DFT results

According to r²SCAN, NbO₈Sr₆ (Fm3̄m) has a cell volume V of 1030 Å³ and a number of formula units Z of 4.

According to r²SCAN, niobium tetratelluride (P4/mcc) has a unit-cell volume of 302.1 Å³ and a number of atoms in the cell of 10.

At the r²SCAN level, As₂O₈RbTa (C2/m) shows a unit cell volume of 403.2 Å³ and a number of formula units Z of 2.

According to PBEsol, In₃LiRh₂Y₃ (P6̄2m) has a cell volume (9 atoms) of 185.3 Å³.

At the LDA level, Ga₂Ru (Fddd) shows a unit cell volume of 326.0 Å³ and a number of atoms in the cell of 24.

According to SevenNet-0 (machine-learned potential), FMgS (C2/m) has a unit-cell volume of 208.8 Å³ and a number of formula units Z of 4.

At the r²SCAN level, Hf3ZrO8 (P-4m2) shows a unit-cell volume of 132.3 Å³, a number of atoms in the cell of 12 and a volume per atom of 11.02 Å³.

According to r²SCAN+rVV10, TlLaOSe (P21/m) has a volume of the unit cell of 192.1 Å³, a number of formula units Z of 2 and a volume per atom of 24.01 Å³.

According to r²SCAN, AlFe₂InRh₄ (P4/mmm) has a cell volume V of 113.0 Å³ and a number of formula units Z of 1.

At the PET-OMat-S (machine-learned potential) level, L12 NbRh₃ shows a unit cell volume of 59.25 Å³ and a number of formula units Z of 1.

At the PBEsol level, In₂NSb (R3m) shows a volume of the conventional unit cell (hexagonal axes, 12 atoms) of 282.0 Å³.

According to PBEsol, Ba₄Bi₂NP (Amm2) has a cell volume of 551.0 Å³ and a number of atoms in the cell of 16.

At the r²SCAN level, Sn4Pb4SeSTe6 (P-1) shows a cell volume (16 atoms) of 509.0 Å³.

At the r²SCAN level, Cs₂GeSe₄Zn (C2) shows a unit cell volume (Z = 2) of 556.6 Å³.

At the HSE06 level, O₆Pd₂PtRe (Cmmm) (remark: doubtful: it relaxed to a cell whose proportions differ from the given one's by over 8%) shows a unit cell volume (Z = 2) of 224.7 Å³.

At the r²SCAN level, CdSn₈ (I4/mmm) shows a unit-cell volume of 482.3 Å³ and a number of formula units Z of 2.

At the SCAN+rVV10 level, Sr3CaS4 (Cmmm) shows a unit cell volume of 419.5 Å³ and a number of formula units Z of 2.

At the PBEsol+D3(BJ)-ATM level, CaSnF6 (Fm-3m) shows a unit cell volume of 591.9 Å³ and a number of atoms in the cell of 32.

According to optB88-vdW, ZrPtS3Se (Cm) has a volume of the unit cell (12 atoms) of 267.8 Å³.

At the PET-OMAD-S (machine-learned potential) level, Ba2NCl (R-3m) shows a conventional cell volume (hexagonal axes, Z = 3) of 324.0 Å³ and a volume per atom of 27.00 Å³.

At the r²SCAN level, LiMnO₄Si (Imma) shows a unit cell volume of 261.2 Å³ and a number of atoms in the cell of 28.

According to r²SCAN, BFeNb (P6̄2m) has a volume of the conventional unit cell (Z = 3) of 100.1 Å³.

At the AM05 level, Mg₃Se₂Te (Imm2) shows a unit-cell volume (12 atoms) of 344.2 Å³.

According to PET-MAD-S 1.6+D3(BJ) (machine-learned potential), BaZnBiF (P4/nmm) has a unit-cell volume of 196.3 Å³ and a number of atoms in the cell of 8.